According to DFT (r2SCAN), Al₄CuPtCa₂ (Amm2, #38) has a K_0 of 64 GPa.
At the DFT (r2SCAN) level, MnTa₃B₇ (Cmcm, #63) shows a volume per atom of 9.0 Å³/atom.
According to r2SCAN+rVV10, SiON glass (34.5 at.% Si, 58.3 at.% O and 7.2 at.% N) (remark: a learned potential made the glass; the cells have voids) has a k_min(300 K) in the Cahill-Pohl model of 1.1 W/mK, a κ_min (Cahill-Pohl, high-T limit) of 1.3 W/mK, a longitudinal acoustic velocity of 6.46 km/s and a transverse speed of sound of 3.80 km/s.
According to SevenNet-0 (machine-learned potential), Rb2NaTa3Se9 (P-3m1) (remark: without LO-TO splitting) has a highest optical phonon frequency at Γ of 218 1/cm.
At the r2SCAN+rVV10 level, a tetragonal ZnCN₂ (110)/orthorhombic SrBi₂Ta₂O₉ (110) junction shows a work of separation of 0.83 J/m2, a minimum distance across the interface d_min of 2.00 Å and an interface dipole potential of 1.21 eV.
According to DFT (r2SCAN), MnSc₂GeC (P4/mmm, #123) has a Drude plasma frequency of 1.68 eV, an rms band velocity at the Fermi level of 3.48 ×10⁵ m/s, a bulk resistivity × electron mean free path of 66.1 ×10⁻¹⁶ Ω m², a minimum plasma frequency of 1.55 eV, an ω_p,max of 1.90 eV and a resistivity–mean free path product along the best axis of 52.2 ×10⁻¹⁶ Ω m².
According to r2SCAN with spin–orbit coupling, holes in Ba2MgBi2 (Cmc21) (remark: The undoped crystal's own electrons and holes change the coefficient by 10 μV/K or more up to 10¹⁸ per cm³ at 600 K and up to 10¹⁹ at 900 K, and the second set's often at heavier doping and lower temperature too. Those values hang on the gap, and on giving electrons and holes the same relaxation time. r2SCAN usually makes a gap too narrow. HSE06 gives these bands a gap of 0.47 eV) has a maximum PF/τ at 300 K of 4.6 ×10¹⁰ W/(m K² s), a maximum PF/τ at 600 K of 12 ×10¹⁰ W/(m K² s) and a maximum PF/τ at 900 K of 18 ×10¹⁰ W/(m K² s).
According to hybrid DFT (HSE06), the (100) surface of bismuth vanadate (C2, #5) (9.5 Å thin film) has a γ_surf of 0.35 J/m2.
At the r2SCAN+rVV10 level, InAg₃Cl₇ (Cm, #8) shows a density of states at the Fermi energy of 0.38 per eV per atom.
At the DFT (r2SCAN) level, MgZnGe2O6 (C2/c) (at 300 K) shows a lattice thermal conductivity along the a axis of 4.8 W/mK, a κ_lat (b axis) of 4.5 W/mK and a lattice thermal conductivity along the c axis of 6.5 W/mK.
At the DFT (r2SCAN) level, Np₂CaSrO₈ (P2/c, #13) shows an energy above the ground-state hull of 42 meV/atom, an E_coh of 6.17 eV per atom, a mass per unit volume of 7.55 g/cm³ and a spin-orbit-corrected formation energy per atom of -3.258 eV per atom.
At the DFT (r2SCAN) level, 237Np Mössbauer spectroscopy of NpPbAg₂I₈ (P1̄, #2) shows a Np IS vs. NpAl₂ of 4 mm/s.
According to DFT (r2SCAN), the (110) surface of Al₁₂W (Im3̄, #204) (terminated by 2 Al, with 2 Al and Al beneath and, on the other side, terminated by 2 Al, with 2 Al and 2 Al beneath) has an averaged surface energy E_surf of 1.32 J/m2 and a mean direction-averaged surface stress (tensile positive) of 0.8 N/m.
According to r2SCAN+U+rVV10, MnTl₄Cl₆ (P4/mnc, #128) has a magnetic moment per atom of 0.00 μ_B/atom.
According to r2SCAN with HSE06's shift, gallium zinc oxide glass (Zn/(Ga+Zn) = 0.25) (remark: a learned potential made the glass) has an index of refraction at 633 nm of 1.907.
According to r2SCAN and r2SCAN+rVV10, Ge₃Te₂Se (P3m1, #156) has a refractive index for light polarized perpendicular to the c axis of 6.004 and a n (E ∥ c) of 5.345.